DFT results

C16H12N2O5Zn (P2_1, #4) / r²SCAN+rVV10 shifted to the HSE06 gap / direct absorption onset at α = 1 μm⁻¹: 3.63 eV / computed optical absorption onset relative to Eg: 0.00 eV / direct absorption onset at α = 10 μm⁻¹: 3.92 eV / absorption coefficient at 589 nm from direct transitions: 0.00 per μm / ideal solar cell efficiency for a 0.5 μm thick absorber with direct absorption only: 0.8 %
Pt4YCa3 (I4/mmm, #139), uniaxial strain ∥ [001]: -0.75% / PET-OMAD-S (machine-learned potential) / V/N: 20 Å^3/atom